Task: estimate the optB86b-vdW result for Li(NH3)Br (P21).
Answer: unit cell volume (Z = 2) 160.1 Å³

Task: estimate the r2SCAN+rVV10 result for Ca2FeO3 (Immm) (remark: not the ground state).
Answer: volume of the unit cell (Z = 2) 147.2 Å³ and volume per atom 12.26 Å³

Q: What does MACE-MPA-0 (machine-learned potential) give for Sc$_2$TiAs$_3$ (P$\bar{3}$m1, No. 164)?
A: The unit cell volume (Z = 1) is 115.9 Å³ and the volume per atom is 19.32 Å³.

Q: What does r²SCAN give for TlYO$_3$ (Ibca, No. 73)?
A: The unit-cell volume (80 atoms) is 1201 Å³ and the volume per atom is 15.01 Å³.

Task: estimate the MACE-MPA-0 (machine-learned potential) result for HfTi$_2$VN$_4$ (P3m1, No. 156).
Answer: unit cell volume 78.66 Å³ and number of formula units Z 1

Task: estimate the PET-OMat-S (machine-learned potential) result for FeCoPd2 (Fm-3m).
Answer: cell volume (16 atoms) 220.1 Å³ and volume per atom 13.76 Å³

Task: estimate the r²SCAN result for ZrCu$_4$ZnAl$_2$ (P4/mmm, No. 123).
Answer: volume of the conventional unit cell (8 atoms) 112.1 Å³ and volume per atom 14.01 Å³

Task: estimate the LDA result for Tl$_2$SeI$_4$ (I4/mmm, No. 139).
Answer: conventional cell volume 512.8 Å³ and number of formula units Z 2

Q: What does PBE give for RbLuSe$_2$ (R$\bar{3}$m, No. 166)?
A: The unit cell volume (hexagonal axes, 12 atoms) is 360.2 Å³.

Task: estimate the PBEsol result for PdNiSi4 (R-3m).
Answer: cell volume (hexagonal axes) 260.8 Å³ and number of atoms in the cell 18

Q: What does HSE06 give for Cs2CeCl6 (Fm-3m, no. 225)?
A: The volume of the conventional unit cell is 1283 Å³ and the number of formula units Z is 4.

Task: estimate the PBEsol result for Sc$_5$Co$_4$Cu (P4/mmm, No. 123).
Answer: cell volume (Z = 1) 149.1 Å³

Task: estimate the PBEsol result for BeZn$_3$S$_4$ (Amm2, No. 38).
Answer: unit cell volume 286.5 Å³ and number of atoms in the cell 16

Q: What does r²SCAN give for Nb$_2$Ir$_2$SnSi (Pm, No. 6)?
A: The unit cell volume is 445.9 Å³ and the number of atoms in the cell is 24.

Task: estimate the rVV10 result for AlB$_2$N$_3$ (Amm2, No. 38).
Answer: cell volume V 254.8 Å³ and number of atoms in the cell 24

Task: estimate the PET-MAD-S 1.6 (machine-learned potential) result for Mg4Hf4Cu3AgAu4 (P-43m).
Answer: unit cell volume 280.1 Å³, number of atoms in the cell 16 and volume per atom 17.51 Å³

Task: estimate the r²SCAN result for epsilon1-tricopper germanide.
Answer: unit cell volume (8 atoms) 99.09 Å³

Task: estimate the PBEsol+D3(BJ) result for Cu2ZnGeS2Te2 (C2).
Answer: unit cell volume 345.1 Å³ and number of formula units Z 2

Q: What does PBEsol give for Cs2Pb2Sn2O7 (P-3)?
A: The volume of the conventional unit cell is 294.7 Å³ and the number of formula units Z is 1.

Q: What does r²SCAN give for Zn$_2$Sn$_2$AsP$_3$ (C2, No. 5)?
A: The unit-cell volume is 371.7 Å³ and the number of formula units Z is 2.

Task: estimate the PBE+U result for HfZrO$_4$ (hafnium zirconate) (P$\bar{4}$m2, No. 115).
Answer: unit cell volume 68.83 Å³ and number of atoms in the cell 6

Q: What does r²SCAN give for LiHg$_2$BSe$_4$ (I$\bar{4}$, No. 82)?
A: The unit-cell volume (Z = 2) is 369.3 Å³.

Q: What does PET-OMat-S (machine-learned potential) give for scheelite-type hafnium orthosilicate (I4$_1$/a, No. 88)?
A: The cell volume is 237.0 Å³ and the number of atoms in the cell is 24.

Task: estimate the r²SCAN result for Sr$_2$Zn$_4$GaSn$_3$ (P$\bar{4}$m2, No. 115).
Answer: volume of the conventional unit cell 231.9 Å³ and number of atoms in the cell 10

Task: estimate the r²SCAN result for FeCo$_2$Pd (I$\bar{4}$, No. 82).
Answer: unit cell volume 393.6 Å³ and number of formula units Z 8

Q: What does HSE06 give for TaCo$_2$Ru (P4/mmm, No. 123)?
A: The unit cell volume (Z = 1) is 50.14 Å³.

Q: What does PBEsol give for GaAl$_2$As$_3$ (I$\bar{4}$m2, No. 119)?
A: The unit-cell volume is 275.9 Å³ and the number of atoms in the cell is 12.

Task: estimate the MACE-MPA-0 (machine-learned potential) result for Cd$_2$Hg$_3$S$_2$Te$_3$ (Cm, No. 8).
Answer: unit cell volume (20 atoms) 652.3 Å³

Task: estimate the AM05 result for Tl4SbBi3 (P-43m).
Answer: volume of the conventional unit cell (Z = 1) 324.9 Å³

Q: What does r2SCAN+rVV10 give for Cs$_4$Ra$_2$SnAs$_4$ (Cc, No. 9)?
A: The unit cell volume (Z = 4) is 1763 Å³ and the volume per atom is 40.06 Å³.

Q: What does EAM (force field) give for Fe$_2$CoPt$_3$ (P2/m, No. 10)?
A: The conventional cell volume (Z = 1) is 77.01 Å³.

Q: What does r²SCAN give for TaTi$_3$C$_2$ (Pm, No. 6)?
A: The volume of the conventional unit cell is 80.06 Å³ and the number of atoms in the cell is 6.